DFT results

| crystal | symmetry | system | functional | remark | result |
|---|---|---|---|---|---|
| orthorhombic Ir4RhMo | Cmmm, orthorhombic | - | r2SCAN | - | interband part of Im ε(ω) at a photon energy of 3 eV 27; interband part of Im ε(ω) at a photon energy of 5 eV 8.5 |
| monoclinic Si2H12B2N2 | P2_1/c, monoclinic | - | G0W0+BSE | - | E_b (lowest direct exciton) 1.050 eV; energy of the lowest optically active exciton 5.759 eV; index of refraction at 589 nm (excitons included) 1.743 |
| chalcopyrite AlAgS2 | - | Cr_Al center | HSE06 | - | charge-state transition level (+/0) referenced to the VBM 0.55 eV; donor ionization energy (+/0) 2.60 eV; acceptor ionization energy (0/-) 1.69 eV; charge-state transition level (0/-) under the CBM 1.46 eV |
| AlNbO4 | P2/c | - | r2SCAN | - | bulk modulus B 219 GPa |
| monoclinic CuMgLa | C2/m, monoclinic | - | r2SCAN | - | worst-axis ρ_0λ 32.3 ×10⁻¹⁶ Ω m² |
| P41212 Ti5Si4(001) on I-4 BPO4(100) | - | - | r²SCAN+rVV10 with HSE06 band edges | this method failed a lab check: a barrier's change between two metals on one substrate | n-type SBH 3.90 eV; p-type SBH 5.73 eV |
| Pm-3m BaSnO3 (110) covered by I4/mmm K2MgH4 (001), fit 4 | - | - | r²SCAN+rVV10 | - | work of separation 0.387 J m-2; minimum interfacial distance 2.65 Å; potential step due to the interface dipole -0.901 eV |
| Rb2Ag2USe4 | C2/m | - | r²SCAN+rVV10 shifted to the HSE06 gap | - | calculated offset of the absorption onset above the band gap 0.53 eV; photon energy hν at the 10 per micron onset of direct absorption 2.78 eV; absorption coefficient at 589 nm from direct transitions 0.14 per μm; maximum theoretical PV efficiency for a 0.5-micrometer-thick absorber (direct absorption only) 10.7 % |